* monoclinic Cr$_{9}$K$_{2}$O$_{19}$ in #12: r2SCAN meta-GGA (remark: another spin order may be lower) total magnetic moment per formula unit 18.0 μB
* triclinic Ba$_{7}$Sr$_{6}$HgO$_{28}$ in #2: r2SCAN meta-GGA magnetic moment per formula unit 0.00 μB
* CrNi6Pd in P4/mmm: r2SCAN meta-GGA M$_{tot}$ 3.34 μB per formula unit
* Li7Cr5O12 in C2/m: r2SCAN meta-GGA (remark: another spin order may be lower) total magnetic moment 13.01 μB per formula unit